DFT results

With r2SCAN, we obtain for Zr3Ti3WSb2 (space group P-62m) (remark: the magnetic order is undecided) a total magnetic moment of 0.00 μB/formula unit.
Calculations on rhombohedral Lu₂MoFe₃ (space group R3̄m) with r2SCAN yield a total magnetic moment of 0.00 μB per formula unit.
With r²SCAN+U, we obtain for LiFeIn4O8 (space group F-43m) a magnetic moment of 0.00 μB per formula unit.
With PBE, we obtain for cubic BaRuO₃ a total magnetic moment per formula unit of 2.15 μB.